DFT results

| Crystal | Symmetry | Functional | Result |
|---|---|---|---|
| BF4NO2 | P2_1/c | r2SCAN+rVV10 | electron density of states mass 25 m_e; effective density of conduction states at 300 K 3.2e+21 per cm³; distance to the next conduction band 0.00 eV; hole mass 44 m_e; hole density of states mass 29 m_e; effective density of valence states at 300 K 3.9e+21 per cm³ |
| LuWO4 | P2/c | r2SCAN+U | electron density of states mass 4.5 m_e; effective density of conduction states at 300 K 2.4e+20 per cm³; distance to the next conduction band of its spin 0.47 eV; hole mass 1.7 m_e; hole density of states mass 1.7 m_e; effective density of valence states at 300 K 5.6e+19 per cm³ |